Computed values

| formula | space group | system | theory | calculated smallest direct gap [eV] |
|---|---|---|---|---|
| ScOI (scandium oxyiodide) | C2/m | (100)-plane biaxial strain: -1% | DFT-LDA | 1.853 |